formula, space group, functional, total magnetic moment [μB per formula unit]
triclinic K2NaAgAl4S8, P-1, r2SCAN+rVV10, 0.00